r2SCAN run on Sr-Ir-In compound SrIrIn [C2/m, no. 12] finished: electrons per atom (filled shells, Ir 5d) = 8.3, band centre from the Fermi level (filled shells, Ir 5d) = -2.48 eV, electrons per atom (filled shells, In 5s) = 1.4, band centre from the Fermi level (filled shells, In 5s) = -5.65 eV, electrons per atom (filled shells, In 5p) = 2.3, band centre from the Fermi level (filled shells, In 5p) = -2.63 eV